{"formula": "hexagonal NbZr2", "sg": "P6/mmm", "xc": "PBEsol+DMFT", "linear specific heat coefficient γ [mJ/(mol K²)]": 10.377}
{"formula": "V4InGeN2", "sg": "P-6m2", "xc": "PBEsol+DMFT", "linear specific heat coefficient γ [mJ/(mol K²)]": 20.144}
{"formula": "monoclinic Ti2MoTe6", "sg": "C2/m", "xc": "PBEsol+DMFT", "linear specific heat coefficient γ [mJ/(mol K²)]": 24.921}
{"formula": "MoP2", "sg": "C2/m", "xc": "PBEsol+DMFT", "linear specific heat coefficient γ [mJ/(mol K²)]": 1.782}
{"formula": "orthorhombic CaFeRhP2", "sg": "F222", "case": "ordered F222 structure", "xc": "PBEsol+DMFT", "linear specific heat coefficient γ [mJ/(mol K²)]": 9.080}
{"formula": "cubic HfCoPdIn", "sg": "P-43m", "xc": "PBEsol+DMFT", "linear specific heat coefficient γ [mJ/(mol K²)]": 13.516}
{"formula": "orthorhombic Hf2TiCoV4Ge4", "sg": "Amm2", "case": "P = 10 GPa", "xc": "PBEsol+DMFT", "linear specific heat coefficient γ [mJ/(mol K²)]": 18.13}
{"formula": "cubic V3P", "sg": "Pm-3n", "xc": "PBEsol+DMFT", "linear specific heat coefficient γ [mJ/(mol K²)]": 4.836}
{"formula": "rhombohedral Mn2Fe3Co3", "sg": "R-3m", "xc": "PBEsol+DMFT", "linear specific heat coefficient γ [mJ/(mol K²)]": 49.408}
{"formula": "tetragonal NbCrN", "sg": "P4/nmm", "case": "uniaxially strained by -1% along [001]", "xc": "PBEsol+DMFT", "linear specific heat coefficient γ [mJ/(mol K²)]": 3.111}
{"formula": "tetragonal CaZr2Mo", "sg": "P4/mmm", "xc": "PBEsol+DMFT", "linear specific heat coefficient γ [mJ/(mol K²)]": 8.728}
{"formula": "RuWO5", "sg": "Pmma", "xc": "PBEsol+DMFT", "linear specific heat coefficient γ [mJ/(mol K²)]": 6.461}
{"formula": "hexagonal Co4PtNi", "sg": "P6/mmm", "case": "P = 9 GPa", "xc": "PBEsol+DMFT", "linear specific heat coefficient γ [mJ/(mol K²)]": 166.50}
{"formula": "ZrNiSi2", "sg": "P4mm", "xc": "PBEsol+DMFT", "linear specific heat coefficient γ [mJ/(mol K²)]": 3.924}
{"formula": "monoclinic Ti2V2C3", "sg": "C2/m", "xc": "PBEsol+DMFT", "linear specific heat coefficient γ [mJ/(mol K²)]": 7.532}
{"formula": "tetragonal VMn2Ge", "sg": "P4/mmm", "case": "at the lattice parameters of VMn2Si", "xc": "PBEsol+DMFT", "linear specific heat coefficient γ [mJ/(mol K²)]": 15.504}